Simulation summary

1. Be<sub>4</sub>SiC<sub>3</sub> (space group R-3m, rhombohedral): r2SCAN G 197 GPa, elastic modulus 457 GPa
2. Hg<sub>5</sub>S<sub>2</sub>Se<sub>3</sub> (space group R3m, rhombohedral), constrained to the Cd<sub>5</sub>S<sub>2</sub>Se<sub>3</sub> lattice: PBEsol lowest optical phonon frequency at Γ (imaginary shown as negative) 15.81 cm-1
3. In<sub>2</sub>Te<sub>2</sub>Se (space group Cc, monoclinic), self-localized hole: r2SCAN+rVV10 (remark: no self-trapped carrier was found) E<sub>trap</sub> 0.00 eV
4. Cs4CdSb2Cl12 (space group R-3m), electrons: r2SCAN+SOC Seebeck coefficient S at T = 600 K and doping concentration 1e+18 cm⁻³ -595 uV/K, Seebeck coefficient S at T = 600 K and doping concentration 1e+19 cm⁻³ -398 uV/K, Seebeck coefficient S at T = 600 K and doping concentration 1e+20 cm⁻³ -205 uV/K, Seebeck coefficient S at T = 600 K and doping concentration 1e+21 cm⁻³ -30 uV/K
5. cubic HfO<sub>2</sub>(111)/trigonal Mg<sub>3</sub>Nb<sub>6</sub>O<sub>11</sub>(10-10), lattice match 2: r2SCAN+rVV10 work of separation 2.26 J/m², d<sub>min</sub> (film–substrate) 2.01 Å, interfacial dipole -0.112 eV
6. AuTa<sub>5</sub> (space group Cmmm, orthorhombic): r2SCAN volume per atom 17.7 Å3/atom
7. K<sub>3</sub>SrP<sub>2</sub>O<sub>8</sub> (space group C2/m, monoclinic): HSE06 maximum absolute local magnetic moment on O (atomic-sphere integration) 0.34 μB
8. Ru<sub>2</sub>Ge<sub>3</sub> (space group P-4c2, tetragonal): r2SCAN energy spacing of the two uppermost valence bands 0.77 eV
9. ScW5 (space group Cmmm): PBEsol theoretical band gap E<sub>g</sub> 0.00 eV
10. Y2AlGe2 (space group P4/mbm): r2SCAN crystal density 5.51 g/cc, energy above the convex hull of competing phases 24 meV atom⁻¹, cohesion energy 4.72 eV per atom, density of states at the Fermi energy 0.38 per eV per atom
11. Ga<sub>2</sub>AgPdSr (space group I-4m2, tetragonal): r2SCAN interband contribution to ε<sub>2</sub> at 3 eV 4.5, interband contribution to ε<sub>2</sub> at 5 eV 5.1
12. SrPdPtBi2 (space group P21/m): r2SCAN+rVV10 G 16.5 GPa, elastic modulus 46.4 GPa, Poisson's ratio 0.40, crystal density 10.6 g/cc, bulk modulus B 80.4 GPa, elastic anisotropy (universal index) 0.35
13. Ga<sub>2</sub>ZnTi<sub>3</sub> (space group P4/mmm, tetragonal): r2SCAN EFG V<sub>zz</sub> (Zn) -4.70 ×10²¹ V/m², asymmetry parameter η of the Zn EFG tensor 0.00, magnitude of e²qQ/h at the Zn site 13.9 MHz, Zn NQR frequency ν<sub>NQR</sub> (highest line) 4.16 MHz, EFG V<sub>zz</sub> (Ga) -8.91 ×10²¹ V/m², asymmetry parameter η of the Ga EFG tensor 0.00
14. RhY<sub>3</sub> (space group Pnma, orthorhombic): r2SCAN volume per atom 27.3 Å3/atom
15. RhCuS<sub>2</sub> (space group R-3m, rhombohedral): r2SCAN EFG V<sub>zz</sub> (Cu) -10.4 ×10²¹ V/m², asymmetry parameter η of the Cu EFG tensor 0.00, magnitude of e²qQ/h at the Cu site 55.2 MHz, Cu NQR frequency ν<sub>NQR</sub> (highest line) 27.6 MHz, EFG V<sub>zz</sub> (Rh) 4.91 ×10²¹ V/m², asymmetry parameter η of the Rh EFG tensor 0.00
16. Zr<sub>4</sub>BN<sub>3</sub> (space group Pm-3m, cubic): PBEsol (remark: without LO-TO splitting) highest phonon wavenumber at q = 0 (without LO–TO splitting) 581 cm-1
17. RhAg<sub>2</sub>KCl<sub>6</sub> (space group R-3, rhombohedral): r2SCAN+rVV10 mean K Bader volume 21.5 Å³, mean Ag Bader volume 20.1 Å³, mean Rh Bader volume 13.1 Å³, mean Cl Bader volume 28.3 Å³
18. YZrIrO6 (space group Pna21): r2SCAN maximum local magnetic moment 0.77 μB, saturation magnetization 0.00 T, magnetic energy difference ΔE = E<sub>other</sub> − E<sub>FM</sub> (lowest-energy other order) -52 meV per magnetic atom
19. Sn<sub>4</sub>Ga<sub>5</sub> (space group I4/mmm, tetragonal): r2SCAN electronic density of states at the Fermi level N(E<sub>F</sub>) 0.40 per eV per atom
20. Sc6InBi (space group P4/mmm): r2SCAN bulk modulus 64 GPa
21. Mo4Zn5Ga5 (space group Cmmm): r2SCAN net magnetic moment μ 0.00 μB per atom
22. Bi<sub>2</sub>Pt<sub>2</sub>Te (space group P2<sub>1</sub>/m, monoclinic): r2SCAN+rVV10 volume per atom 25.3 Å3/atom
23. Ru<sub>2</sub>PrP<sub>2</sub> (space group I4/mmm, tetragonal), (1 0 1) surface plane, outermost layer P, subsurface Ru: r2SCAN WF 4.68 eV
24. Ca<sub>2</sub>CdSbBi (space group Cmc2<sub>1</sub>, orthorhombic): LDA (remark: doubtful: it includes the strain energy of another functional's geometry) formation energy per atom -0.79 eV per atom